DFT results

AM05 gives CuMg2AlS4 (space group I-4) a unit cell volume (Z = 2) of 324.8 Å³ and a volume per atom of 20.30 Å³.

r²SCAN gives Ba2YNpO6 (space group No. 12) a unit cell volume (20 atoms) of 327.2 Å³.

r²SCAN gives TiTaVC3 (space group No. 156) a unit cell volume (Z = 1) of 60.48 Å³.

GGA-PBEsol predicts that NaLi2AsBr6 (space group No. 148) has a unit cell volume (hexagonal axes) of 797.2 Å³ and a number of atoms in the cell of 30.

GGA-PBEsol gives CaMg4Hg (space group Cmmm) a unit cell volume (12 atoms) of 285.5 Å³.

PET-OMat-S (machine-learned potential) gives Ta2RhCo (space group Pmmm) a unit cell volume of 60.37 Å³ and a number of formula units Z of 1.

PET-OMat-S (machine-learned potential) predicts that CoNi3Si8 (space group No. 65) has a unit cell volume (Z = 2) of 314.5 Å³ and a volume per atom of 13.10 Å³.

SevenNet-l3i5 (machine-learned potential) predicts that Ca2LaTaO6 (space group No. 148) has a unit cell volume (hexagonal axes, 30 atoms) of 443.7 Å³.